Simulation summary

r²SCAN run on PrTiO2S (space group P4/mmm) (remark: not the ground state) finished: total magnetization per formula unit = 2.44 μ_B
r²SCAN+rVV10 run on berlinite (AlPO4) (space group P3_121) finished: total magnetization per formula unit = 0.00 μ_B
r²SCAN run on MnFeGaGe2 (space group P3m1) finished: total magnetization per formula unit = 0.00 μ_B
LDA+U run on CoFeBi2O8 (space group Cmmm) (remark: another spin order may be lower) finished: total magnetization per formula unit = 8.46 μ_B
r²SCAN+rVV10 run on Ba2SrBiN (space group Amm2) finished: total magnetization per formula unit = 0.00 μ_B
r²SCAN run on ScZr3N4 (space group Pm-3m) finished: total magnetization per formula unit = 0.00 μ_B
GGA-PBEsol run on Hf2Co6B (space group Fm-3m) finished: total magnetization per formula unit = 1.91 μ_B
PBEsol+SOC run on zircon-type PrCrO4 (remark: other calculations of this phase find no net moment) finished: total magnetization per formula unit = 2.95 μ_B
PBEsol+U run on Ag2PdCoF6 (space group P-1) (remark: other calculations of this phase find no net moment) finished: total magnetization per formula unit = 3.0 μ_B
r²SCAN run on ZrVGa (space group Cmcm) finished: total magnetization per formula unit = 0.00 μ_B
r²SCAN+U+rVV10 run on Mn3Ga2O8 (space group C2/m) finished: total magnetization per formula unit = 0.00 μ_B
r²SCAN run on YRhGe2 (space group Immm) finished: total magnetization per formula unit = 0.00 μ_B
PBE+D3(BJ) run on TaRe3S6Te2 (space group P-6m2) (remark: another spin order may be lower) finished: total magnetization per formula unit = 0.80 μ_B
r²SCAN run on Ca3Ga2P4 (space group C2/c) finished: total magnetization per formula unit = 0.00 μ_B
r²SCAN run on BaPr2Zn4S8 (space group P2/m) (remark: 4f moments left out) finished: total magnetization per formula unit = 0.00 μ_B
r²SCAN+U run on CuZn2TeO6 (space group P2_1/c) finished: total magnetization per formula unit = 0.00 μ_B
r²SCAN run on InGa2AlSb4 (space group I-4) finished: total magnetization per formula unit = 0.00 μ_B
r²SCAN run on CsBa3GeCl3 (space group Pm-3m) finished: total magnetization per formula unit = 0.00 μ_B
r²SCAN run on Na2BeO2 (space group I-42d) finished: total magnetization per formula unit = 0.00 μ_B
r²SCAN run on LiCrSe2 (space group P-3m1) (remark: the magnetic order is undecided) finished: total magnetization per formula unit = 3.0 μ_B
r²SCAN+rVV10 run on KTlS (space group P21/m) finished: total magnetization per formula unit = 0.00 μ_B
r²SCAN run on TaNb2C2 (space group R-3m) finished: total magnetization per formula unit = 0.00 μ_B
rev-vdW-DF2 run on CuBC4N4 (space group P-43m) finished: total magnetization per formula unit = 0.00 μ_B
r²SCAN run on TlInP2Se6 (space group P-1) finished: total magnetization per formula unit = 0.00 μ_B
r²SCAN run on LiCN (space group Cmcm) finished: total magnetization per formula unit = 0.00 μ_B
GGA-PBE run on Ti2NbB6 (space group P6/mmm) finished: total magnetization per formula unit = 0.00 μ_B
GAM run on SrCoAsO6 (space group P312) (remark: other calculations of this phase find no net moment) finished: total magnetization per formula unit = 2.00 μ_B
r²SCAN run on Ti36Si17BiN18 (space group P-6m2) finished: total magnetization per formula unit = 0.00 μ_B
HSE run on AuGa3O6 (space group P2/m) finished: total magnetization per formula unit = 0.00 μ_B
r²SCAN+U run on Mg6MnO8 (space group Fm-3m) finished: total magnetization per formula unit = 0.00 μ_B
r²SCAN run on Zr2TlPbN (space group P3m1) (remark: the magnetic order is undecided) finished: total magnetization per formula unit = 0.2 μ_B
r²SCANh run on ZrCl3 (space group P6_3/mcm) (remark: in its own antiferromagnetic order) finished: total magnetization per formula unit = 0.00 μ_B